Crystal, Space group, System, Method, Remark, Result
Sc6As3Se2S, "C2/m, monoclinic", -, DFT-r2SCAN, -, plasma frequency 4.26 eV; rms Fermi velocity 5.87 ×10⁵ m/s; resistivity times mean free path 16.6 ×10⁻¹⁶ Ω m²; lowest plasma frequency 3.92 eV; highest plasma frequency 4.56 eV; resistivity times mean free path along best axis 15.0 ×10⁻¹⁶ Ω m²
BaTa2As2O11, R-3m, -, DFT-HSE06, without LO-TO splitting, top optical phonon 1083 cm-1
C10H10FeN4O10, "P-1, triclinic", -, B3LYP, -, largest spin moment on one atom 3.580 μB
La4Sb2AsSe, "P2/m, monoclinic", 121Sb Mössbauer resonance, r2SCAN+rVV10, -, mean isomer shift against InSb 1.11 mm/s
YPdIn, "P-62m, hexagonal", -, DFT-r2SCAN, -, shear modulus 27.7 GPa; Young's modulus 75.6 GPa; Poisson ratio 0.37; density 7.89 g/cm³; hydrostatic bulk modulus 93.5 GPa; universal anisotropy index 1.6
CaLaFeVO6, "Pc, monoclinic", -, r2SCAN+U, -, nearest neighbours (V–O) 1.86 Å; nearest neighbours (Fe–O) 2.00 Å; nearest neighbours (Ca–O) 2.38 Å; nearest neighbours (La–O) 2.41 Å
YNi2B2, C2/c, -, DFT-r2SCAN, -, field gradient Vzz (B) 0.84 ×10²¹ V/m²; field gradient's asymmetry (B) 0.56; quadrupole coupling size (B) 0.821 MHz; highest NQR line (B) 0.431 MHz
Fm-3m Ca(111) on P-6m2 InSe(0001), -, -, r2SCAN+rVV10, this method failed a lab check: work of separation, work of separation 1.92 J/m²
Ti4RhBi2, "I4/mcm, tetragonal", -, DFT-r2SCAN, -, field gradient Vzz (Bi) 17.5 ×10²¹ V/m²; field gradient's asymmetry (Bi) 0.31; quadrupole coupling size (Bi) 179 MHz; highest NQR line (Bi) 29.5 MHz
IrPdIn2, "Fm-3m, cubic", -, DFT-r2SCAN, -, interband ε2 (0.5 eV) 32; interband ε2 (0.75 eV) 26; interband ε2 (1 eV) 8.9; interband ε2 (1.25 eV) 7.2; interband ε2 (1.5 eV) 7.4; interband ε2 (2 eV) 9.9
Ca2Ag4ZnGa3, P-4m2, -, DFT-r2SCAN, -, field gradient Vzz (Ca) 1.06 ×10²¹ V/m²; field gradient's asymmetry (Ca) 0.14; quadrupole coupling size (Ca) 1.05 MHz; highest NQR line (Ca) 0.224 MHz
CaLaRh4In2, P-6m2, "(11-20) surface, 6.8 Å film", optB88-vdW, doubtful: it includes the strain energy of another functional's geometry, surface energy 1.3 J/m2
Mn4AuZnN2, "Amm2, orthorhombic", -, DFT-r2SCAN, -, volume 12 Å³/atom
monoclinic RhBi2, -, hole-type charge carriers, r2SCAN + spin-orbit coupling, "The undoped crystal's own electrons and holes change the coefficient by 10 μV/K or more up to 10²⁰ per cm³ at 300 K, up to 10²¹ at 600 K and up to 10²¹ at 900 K, and the second set's often at heavier doping and lower temperature too. Those values, of which some even have their sign reversed, hang on the overlap, and on giving electrons and holes the same relaxation time. HSE06 gives these bands no gap", highest power factor over relaxation time (300 K) 17 ×10¹⁰ W/(m K² s); highest power factor over relaxation time (600 K) 32 ×10¹⁰ W/(m K² s); highest power factor over relaxation time (900 K) 23 ×10¹⁰ W/(m K² s)
a-Ga0.17Ge0.06Sb0.27Te0.5, -, -, r2SCAN+rVV10, a learned potential made the glass, harmonic heat capacity (100 K) 0.176 J/(g K); harmonic heat capacity (150 K) 0.198 J/(g K); harmonic heat capacity (200 K) 0.207 J/(g K); harmonic heat capacity (250 K) 0.212 J/(g K); harmonic heat capacity (300 K) 0.215 J/(g K); harmonic heat capacity (400 K) 0.217 J/(g K)
AgReCl4, "P-1, triclinic", -, r2SCAN+rVV10, -, net moment 0.0 μB/atom